First-principles data

Task: estimate the r²SCAN+rVV10 result for AgGaCl₅ in No. 15.
Answer: 4d orbital population per Ag atom (occupied states) 9.5, VBM-referenced center of mass of the occupied Ag 4d partial DOS -3.16 eV, 4s orbital population per Ga atom (occupied states) 0.9, VBM-referenced center of mass of the occupied Ga 4s partial DOS -8.43 eV, 4p orbital population per Ga atom (occupied states) 1.5 and 3p orbital population per Cl atom (occupied states) 5.4